DFT results

Calculations on barium zinc selenide (BaZnSe2) (Pnma) with r²SCAN+rVV10 yield an E_hull of 67 meV atom⁻¹, a cohesive energy of 3.89 eV per atom and a D_calc of 5.17 g/cm3. With SevenNet-0 (machine-learned potential), we obtain for a neutral La vacancy in LaCu2Al3 (P6/mmm) (72-atom cell, from the pure elements) a defect formation energy of 3.14 eV. Calculations on SrCaLa2Co intermetallic (P4/mmm) with r²SCAN yield an unscreened intraband plasma energy of 2.76 eV, an energy of the lowest plasmon mode of 9.74 eV, a plasmonic figure of merit −ε′/ε″ at 633 nm of 0.24, a solar absorptance at zero transmittance of 41 %, a daylight transmission at 10 nm thickness of 30 % and a hyperbolic window width of 0.00 eV. Calculations on conduction electrons in PtP2O6 (Pmna) with r²SCAN + SOC yield a thermoelectric power (TEP) at 900 K with doping of 1e+18 per cubic centimetre of -804 μV K⁻¹, a thermoelectric power (TEP) at 900 K with doping of 1e+19 per cubic centimetre of -605 μV K⁻¹, a thermoelectric power (TEP) at 900 K with doping of 1e+20 per cubic centimetre of -406 μV K⁻¹ and a thermoelectric power (TEP) at 900 K with doping of 1e+21 per cubic centimetre of -206 μV K⁻¹. With r²SCAN with HSE06 band edges, we obtain for Mg replacing Cu (Mg_Cu) in ScCuSrSe2S (Cmcm) (remark: further charges may be stable) a trap level Et − Ev (+/0) of 1.59 eV and a trap depth Ec − Et (+/0) of 0.03 eV. With HSE06, we obtain for a (100) slab of europium hydride bromide (EuHBr) (P4/nmm) (6.1 Å thick film) a VBM depth below vacuum of 3.53 eV. With r²SCAN, we obtain for La2Zn4GaAl3 (P-4m2) an occupation n_4s per Ga atom of 1.3, an EF-referenced center of mass of the occupied Ga 4s partial DOS of -6.43 eV, an occupation n_4p per Ga atom of 2.6, an EF-referenced center of mass of the occupied Ga 4p partial DOS of -2.92 eV, an occupation n_3p per Al atom of 2.7 and an EF-referenced center of mass of the occupied Al 3p partial DOS of -2.56 eV. Calculations on Ti4NbFe intermetallic (C2/m) with r²SCAN + SOC yield a spin magnetization μ₀M of 0.08 T. Calculations on SrBiF6 (R-3m) with r²SCAN+rVV10 yield an electronic density of states N(EF) with SO coupling of 0.15 per eV per atom. With r²SCAN's harmonic phonons, and in part a learned potential's expansion of a structure that it relaxed and DFT didn't, we obtain for Li2KSbS4 (I-42m) a band-gap ZPR with r2SCAN phonons of -250 meV, a band gap renormalization at 300 K relative to the static lattice (r2SCAN phonons) of -412 meV and a dE_g/dT near 300 K (r2SCAN phonons) of -0.882 meV/K. Calculations on Rb2TiCl6 (P-3m1) with LDA yield a ΔEf of -2.08 eV per atom. In experiments on Rb2TiCl6 (Fm-3m), the formation enthalpy is -1767 kJ/mol. Calculations on Ga2PAs (Cm) ((010) biaxial strain, ε = +2%) with PBEsol (remark: doubtful) yield a total (electronic + ionic) dielectric constant of 14.9. Calculations on LaIn2Sn2 intermetallic (Cmcm) with r²SCAN yield a D_calc of 7.35 g/cm3. With r²SCAN, we obtain for Ba5Ga2Bi intermetallic (I4/mcm) a total spin moment (SOC included) of 2.42 μB per formula unit. With HSE06+D3, we obtain for a sheet of HfZrTiS6 (Cm) (2 layers) an energy of cleavage of 0.27 J/m². With r²SCAN+rVV10 shifted to the HSE06 gap, we obtain for C4H3O2N2I (P21) a refractive index along the a axis at 589 nm of 1.80, a n (E ∥ b, λ = 589 nm) of 1.91 and an index of refraction at 589 nm for light polarized perpendicular to the ab-plane of 2.00.